When Mn₃Ru₄Al [Pmmm] is calculated with DFT (r2SCAN), the R(450 nm) is 58 %, the R(550 nm) is 56 %, the R(633 nm) is 56 % and the R(650 nm) is 56 %.
When Nb₃P₂ [Pnma] is calculated with DFT (r2SCAN), the R(450 nm) is 50 %, the R(550 nm) is 53 %, the R(633 nm) is 54 % and the R(650 nm) is 54 %.
We ran DFT (r2SCAN) on CaGaGe3 [P21/m] and found that its R(450 nm) is 49 %, its R(550 nm) is 47 %, its R(633 nm) is 46 % and its R(650 nm) is 46 %.
We ran DFT (r2SCAN) on Y2Pd3Ag2 [C2/m] and found that its R(450 nm) is 40 %, its R(550 nm) is 42 %, its R(633 nm) is 47 % and its R(650 nm) is 47 %.
When Mg2Ir3PtSi4 [P-4m2] is calculated with DFT (r2SCAN), the R(450 nm) is 58 %, the R(550 nm) is 53 %, the R(633 nm) is 56 % and the R(650 nm) is 57 %.
We ran DFT (r2SCAN) on Tb₂RuGe₂ [C2/m] and found that its R(450 nm) is 45 %, its R(550 nm) is 43 %, its R(633 nm) is 46 % and its R(650 nm) is 45 %.
We ran DFT (r2SCAN) on PrNiGe₂ [Cmcm] and found that its R(450 nm) is 47 %, its R(550 nm) is 46 %, its R(633 nm) is 48 % and its R(650 nm) is 49 %.
When NbFe₄Ag [F-43m] is calculated with DFT (r2SCAN), the R(450 nm) is 49 %, the R(550 nm) is 60 %, the R(633 nm) is 58 % and the R(650 nm) is 58 %.